First-principles data

Crystal & Symmetry & Case & Functional & Remark & Result \\
\hline
BaCdB$_{2}$O$_{5}$ & C2 & - & r2SCAN & - & directional harmonic mean hole mass ⟨1/m$_{h}$*⟩⁻¹ 2.587 m_e \\
KNa2RhF6 & P21/c & - & r2SCAN & - & mean K Bader volume 19.7 Å3; mean Na Bader volume 8.7 Å3; mean Rh Bader volume 12.2 Å3; mean F Bader volume 15.5 Å3 \\
Pd$_{14}$InSb & P4/mmm & - & HSE06 & - & theoretical VBM–CBM gap 0.00 eV \\
Fr$_{3}$CoF$_{6}$ & P$\bar{1}$ & - & r2SCAN+U shifted to the HSE06 gap & - & principal refractive index at 589 nm (axis inclined 52° to c) 1.59; refractive index at 589 nm in a direction 36° from the b axis 1.60; principal refractive index at 589 nm (axis inclined 40° to c) 1.61 \\
diamond cubic Si & Fd-3m & Pt on Si's site next to Te on Si's site & r2SCAN & - & ε(2+/+) − E$_{v}$ 0.09 eV; ε(+/0) − E$_{v}$ 0.45 eV \\
SrCu2GeSe4 & Ama2 & Sr on Cu's site & r2SCAN with HSE06 band edges & further charges may be stable & ε(+/−) − E$_{v}$ 1.60 eV; E$_{c}$ − ε(+/−) 0.10 eV \\
La$_{3}$IrO$_{7}$ & Cmcm & - & r2SCAN & - & absolute local spin moment on Ir including SOC 0.73 Bohr magnetons \\
δ-GeS2 & I41/acd & electrons & HSE06 & - & maximum PF/τ at 300 K with a Seebeck coefficient of at least 100 μV/K in magnitude 6.1 ×10¹⁰ W/(m K² s) \\
MnPd2O6 & P-31m & - & B3LYP & - & largest atomic spin magnetic moment 2.748 Bohr magnetons \\
YInSnBr6 & P312 & - & r2SCAN+rVV10 shifted to the HSE06 gap & - & n(E ⊥ c) at 589 nm 2.23; refractive index along the c axis at 589 nm 2.17 \\
Ti4In3Al & P4/mmm & - & r2SCAN & - & mean Ti Bader volume 13.8 Å3; mean In Bader volume 24.0 Å3; mean Al Bader volume 19.7 Å3 \\
Aurivillius-phase Bi$_{2}$W$_{2}$O$_{9}$ & Pbcn & (010)-oriented surface, terminated by 2 O, with 4 O beneath & r2SCAN & - & γ$_{surf}$ 0.82 J m-2 \\
Co3Ni3Pt & P63/m & - & r2SCAN & - & atomic volume 11.4 Å3/atom \\
LaMn$_{6}$Al$_{6}$ & Imm2 & - & r2SCAN & - & single-crystal elastic constant C11 218 GPa; single-crystal elastic constant C12 18.8 GPa; single-crystal elastic constant C13 27.6 GPa; single-crystal elastic constant C22 199 GPa; single-crystal elastic constant C23 38.6 GPa; single-crystal elastic constant C33 141 GPa \\
SrLuCuS$_{2}$Se & Cmcm & - & PBEsol & - & atomic volume 21.6 Å3/atom \\
La$_{6}$CrGe$_{2}$Se$_{14}$ & P1 & - & r2SCAN+rVV10 & - & single-crystal elastic constant C11 87.6 GPa; single-crystal elastic constant C12 41.9 GPa; single-crystal elastic constant C13 41.6 GPa; single-crystal elastic constant C22 91.2 GPa; single-crystal elastic constant C23 37.0 GPa; single-crystal elastic constant C33 92.4 GPa \\